At the r2SCAN+rVV10 level, amorphous Ga$_2$O$_3$–SnO$_2$–ZnO (29.9 mol% Ga$_2$O$_3$, 57.1 mol% SnO$_2$, 13 mol% ZnO) (remark: a learned potential made the glass) shows a S$_{vib}$(300 K) of 2.35 k_B per atom and a vibrational zero-point energy of 69.1 meV atom⁻¹.
At the DFT (r2SCAN) level, amorphous Ti$_{28}$W$_{28}$Co$_{27}$N$_{17}$ (at.%) (remark: a learned potential made the glass) shows a S$_{vib}$(300 K) of 3.37 k_B per atom and a vibrational zero-point energy of 45.0 meV atom⁻¹.